formula; space group; theory; remark; total magnetic moment [μB/formula unit]
Ni4Pd; No. 71; r2SCAN; -; 3.45
Hf2CoNi2PtSi4; No. 8; PBEsol; -; 0.44
TiW2C3; No. 194; r2SCAN; -; 0.00
NiGe2 (nickel digermanide); No. 64; r2SCAN; -; 0.00
LiNiVF7; C2; r2SCAN+U; -; 0.00
PdIF; No. 7; rev-vdW-DF2; -; 0.00
Li4GeSi; No. 38; r2SCAN; -; 0.00
Mg4Zn2CoNiF16; P-1; HSE06; another spin order may be lower; 5.00
FrRhF6; No. 148; PBEsol; other calculations of this phase find no net moment; 2.0
Ga2I3; No. 14; r2SCAN+rVV10; -; 0.00
BaPtBi; F-43m; r2SCAN+rVV10; the magnetic order is undecided; 0.47
Li3TaO4 (lithium orthotantalate); No. 31; PBE; -; 0.00
NaMgCuF6; P312; HISS; other calculations of this phase find no net moment; 2.00
Cu2NiO2; No. 164; LDA; another spin order may be lower; 0.97
La3RhC4; No. 12; r2SCAN+rVV10; -; 0.00
Co2Te3; No. 12; r2SCAN+rVV10; -; 0.00
wadeite-type Tl2TiSi3O9; -; r2SCAN+rVV10; -; 0.00
ZrNF; P21/c; r2SCAN+D4; -; 0.00
Zr2CBr2; R-3m; rev-vdW-DF2; -; 0.00
Mg2Mn3AlTe8; No. 166; PBEsol; another spin order may be lower; 11.48
BiCuO2; No. 11; PBEsol; -; 0.00
VCrAs2; Pmn21; PBEsol; -; 0.00
Sc2RuRh; No. 225; r2SCAN; -; 0.00
alpha-sodium iridate; -; r2SCAN; -; 0.00